According to HSE06 hybrid DFT, YOF in No. 129 has a conventional cell volume of 69.63 Å³ and a number of formula units Z of 2.

According to SevenNet-0 (machine-learned potential), LiAgCu in Imma has a unit cell volume (12 atoms) of 202.7 Å³.

At the r2SCAN+U level, InVO3 in No. 62 shows a volume of the conventional unit cell of 217.2 Å³, a number of formula units Z of 4 and a volume per atom of 10.86 Å³.

According to r2SCAN+SOC, orthorhombic perovskite MgTiO3 in Pnma has a unit cell volume of 196.7 Å³ and a number of formula units Z of 4.

At the RPBE level, B2 IrAl in Pm-3m shows a unit cell volume (2 atoms) of 27.84 Å³.

According to r2SCAN+rVV10, rhombohedral SnTe has a unit cell volume (hexagonal axes, 6 atoms) of 191.6 Å³ and a volume per atom of 31.93 Å³.

According to r2SCAN+rVV10, Rb6H4Se in No. 63 has a volume of the conventional unit cell of 1313 Å³ and a number of atoms in the cell of 44.

At the MACE-MPA-0 (machine-learned potential) level, GeTiO4 in P-421m shows a cell volume V (Z = 2) of 121.8 Å³.

According to HSEsol, Ag3TlGa2Te6 in I-4 has a cell volume V (48 atoms) of 1488 Å³ and a volume per atom of 30.99 Å³.

At the r2SCAN meta-GGA level, CaTl2Br4 in No. 12 shows a unit cell volume of 485.5 Å³ and a number of formula units Z of 2.

At the r2SCAN+D3(BJ)-ATM level, Mg3ZnCd2S3Se3 in No. 157 shows a cell volume (12 atoms) of 292.5 Å³.

According to r2SCAN meta-GGA, TlPdTeO6 in No. 163 has a cell volume V (Z = 2) of 236.0 Å³ and a volume per atom of 13.11 Å³.

At the WC level, SrAl in No. 12 shows a cell volume V of 279.6 Å³ and a number of atoms in the cell of 8.

At the HSE06 hybrid DFT level, InAl7N5As2P in No. 6 shows a unit cell volume (Z = 1) of 234.8 Å³ and a volume per atom of 14.67 Å³.

According to DFT (PBEsol), WNb in P21/m has a unit cell volume of 65.76 Å³ and a number of atoms in the cell of 4.

At the r2SCAN meta-GGA level, NbO2 in No. 61 shows a unit cell volume (Z = 8) of 280.1 Å³.

At the HSE06 hybrid DFT level, Bi2MnTe4 in No. 166 shows a volume of the conventional unit cell (hexagonal axes, Z = 3) of 697.0 Å³.

According to r2SCAN+rVV10, C34H22N6O14Zn4 in No. 2 has a conventional cell volume (Z = 1) of 780.0 Å³ and a volume per atom of 9.750 Å³.

According to r2SCAN meta-GGA, Zn3Mg2S4Se in No. 119 has a cell volume V of 426.7 Å³ and a number of atoms in the cell of 20.

According to SevenNet-0 (machine-learned potential), CuZn3 in No. 194 has a unit-cell volume of 110.0 Å³ and a number of atoms in the cell of 8.

At the rev-vdW-DF2 level, SrCuSF in P4/nmm shows a unit cell volume (Z = 2) of 133.8 Å³.

According to HSE06 hybrid DFT, Sr6Te4SSe in No. 12 has a volume of the unit cell of 832.5 Å³ and a number of formula units Z of 2.

At the r2SCAN meta-GGA level, Zr24RuW7N48 in No. 8 shows a unit cell volume of 1995 Å³, a number of formula units Z of 2 and a volume per atom of 12.47 Å³.

According to DFT (PBEsol), BaRuTe in No. 187 has a unit-cell volume (Z = 1) of 83.87 Å³ and a volume per atom of 27.96 Å³.